- Ca₂GeSe₃ (Immm): r2SCAN+rVV10 calculated band gap 1.56 eV
- MgNbRuIr (F4̄3m), 99Ru Mössbauer resonance: DFT-r2SCAN Ru Mössbauer shift δ (w.r.t. Ru metal) -0.26 mm/s, electric quadrupole interaction parameter eQV_zz for ruthenium 0.00 mm/s
- ordered spinel lithium ferrite: r2SCAN+U ω_max 723 1/cm, highest longitudinal-optic mode frequency at the Brillouin zone centre 716 1/cm, mean phonon frequency 369 1/cm, Debye temperature θ_D from the average phonon frequency 707 K, largest phonon DOS gap 0 1/cm, ZPVE 68.6 meV/atom
- MnFe2Ni (I4/mmm), +2% biaxial strain in the (001) plane, other dimensions held: DFT (LDA) (remark: doubtful) net spin moment 0.49 μB/atom
- Ru₂CoCu (P6̄m2), Ru_{Cu}× center, calculated in a cell of 36 atoms: SOGGA electronic density of states near the Fermi level (within about 0.4 eV) 1.096 states/eV per atom, spin polarisation in the vicinity of the Fermi level 11.79 %, max. atomic spin moment m_s 1.286 Bohr magnetons
- Na₂Fe(SO₄)₂·4H₂O (P2₁/c): r2SCAN+U ratio of bulk modulus to shear modulus 1.78, longitudinal acoustic velocity 5.15 km s⁻¹, transverse sound velocity 2.92 km s⁻¹, average sound velocity 3.25 km s⁻¹, T_Debye 450 K, theoretical minimum κ_L 1.3 W/(m K)
- Sr2SCl2 (P-3m1): r2SCAN+D3(BJ) lowest ω_opt(Γ) (< 0 if imaginary) 81.72 1/cm
- cubic Li₂Te(111)/trigonal CaI₂(0001) heterojunction: r2SCAN+rVV10 with HSE06 band edges valence band step from the substrate to the film 2.78 eV, conduction band step from the substrate to the film 1.42 eV
- Ba₂CaCuNi₂F₁₄ (Cc): r2SCAN+U E_form -3.01 eV atom⁻¹
- IrSbAs (P2₁/c): DFT-r2SCAN hole eff. mass (2° from bc-plane normal) 0.15 m_0, hole effective mass along b 0.69 m_0, hole band mass in a direction inclined at 2° to [001] 0.80 m_0
- Mn2Pt9Ag (P4/mmm): DFT-r2SCAN E_form -0.34 eV atom⁻¹
- SrCaCuAs₂ (Cmc2₁): DFT-r2SCAN E_form -0.99 eV atom⁻¹
- C₁₂H₂₃Al₂NO (P1̄): r2SCAN+rVV10 N 2p PDOS per atom integrated over occupied states 4.2, centroid of the occupied N 2p PDOS (E_VBM = 0) -4.87 eV, H 1s PDOS per atom integrated over occupied states 0.8, centroid of the occupied H 1s PDOS (E_VBM = 0) -5.70 eV, Al 3p PDOS per atom integrated over occupied states 1.1, centroid of the occupied Al 3p PDOS (E_VBM = 0) -3.63 eV
- Ni2Pt9Zn (P4/mmm): DFT-r2SCAN ρλ product along the least favorable axis 13.0 ×10⁻¹⁶ Ω m²
- Ti₆VO₁₂ (P1̄): r2SCAN+U shifted to the HSE06 gap RI at 589 nm (vibration direction 50° from b) 2.06, principal refractive index at 589 nm (15° from a) 2.17, n (λ = 589 nm, E at 42° to c) 2.50
- BaMgPtGe₂ (I4̄m2): DFT-r2SCAN CIELAB lightness L* 75, CIELAB a* -4, CIELAB b* 1, C* value in CIELAB color space 4
- Mg₃AgGa (C2/m): DFT-r2SCAN plasma frequency 5.94 eV, rms electron group velocity at E_F 8.83 ×10⁵ m/s, bulk resistivity × electron mean free path 13.3 ×10⁻¹⁶ Ω m², minimum unscreened plasma frequency 5.43 eV, maximum Drude plasma frequency 6.55 eV, ρλ product along the best axis 11.3 ×10⁻¹⁶ Ω m²
- In₂GaAs₂Sb (P3m1), +1.6% strain along the [0001] axis, no transverse cell relaxation: HSE12 calculated band gap 0.00 eV
- CoGa₃ (P4₂/mnm): r2SCAN + spin-orbit coupling (remark: The undoped crystal's own electrons and holes change the coefficient by 10 μV/K or more up to 10²¹ per cm³ at 300 K, up to 10²¹ at 600 K and up to 10²¹ at 900 K, and the second set's often at heavier doping and lower temperature too. Those values, of which some even have their sign reversed, hang on the overlap, and on giving electrons and holes the same relaxation time) undoped Seebeck coefficient α at 300 K (scattering rate ∝ DOS) -19 μV K⁻¹, undoped Seebeck coefficient α at 600 K (scattering rate ∝ DOS) -34 μV K⁻¹, undoped Seebeck coefficient α at 900 K (scattering rate ∝ DOS) -40 μV K⁻¹
- CaInAsO (P6₃mc): r2SCAN+D3(BJ)-ATM (remark: without LO-TO splitting) highest phonon wavenumber at q = 0 (without LO–TO splitting) 569 1/cm
- ZnV₃O₈ (Iba2): r2SCAN+U (remark: the magnetic order is undecided) net spin moment 0.08 μB/atom
- Ti₆O (P3̄1c): TM electronic density of states near the Fermi level (within about 0.4 eV) 0.807 states/eV per atom
- Ta₅W (P3̄m1): vdW-DF3-opt2 lowest ω_opt(Γ) (< 0 if imaginary) 102.7 1/cm
- NaAg₂TaS₄ (I4̄2m): r2SCAN+rVV10 energy above hull (E_hull) 25 meV/atom, atomization energy per atom 4.30 eV atom⁻¹, ρ 4.71 g/cm^3, heat of formation with spin-orbit effects included -0.785 eV atom⁻¹
- LaCuSi (P6₃/mmc), hole transport: HSE06 + spin-orbit coupling Seebeck coefficient (1e+18 cm⁻³ doping, 600 K) -25 μV K⁻¹, Seebeck coefficient (1e+19 cm⁻³ doping, 600 K) -25 μV K⁻¹, Seebeck coefficient (1e+20 cm⁻³ doping, 600 K) -24 μV K⁻¹
- alpha-ThSi2-type lanthanum digermanide: HSEsol lowest ω_opt(Γ) (< 0 if imaginary) 67.29 1/cm
- triclinic hilgardite (Ca₂B₅O₉Cl·H₂O) (P1): DFT-r2SCAN maximum thickness-shear electromechanical coupling coefficient k² 4.7 %, maximum e_31,f of a clamped film 0.50 C m⁻², energy-harvesting figure of merit FOM_max 3.7 GPa
- orthorhombic InPO₄(011) with a tetragonal TiAl₃(112) overlayer: r2SCAN+rVV10 shortest interatomic distance across the interface 1.84 Å, interface dipole barrier -1.94 eV
- Ti₂Pt₉Zn (P4/mmm): DFT-r2SCAN Ti 3d contribution to N(E_F) in states per eV per Ti atom 0.17, Pt 5d contribution to N(E_F) in states per eV per Pt atom 0.64, Zn 3d contribution to N(E_F) in states per eV per Zn atom 0.003
- Ca₂MgTaO₆ (P2₁/c): DFT-r2SCAN volume dependence of the magnetic moment, ∂ln m/∂ln V 0.22, bulk modulus (K) 138 GPa
- NaAgPuI₆ (P312): DFT-HSE06 calculated band gap 0.82 eV
- Cu₃TaTeS₃ (R3m): DFT-r2SCAN average volume per atom 22.0 Å³/atom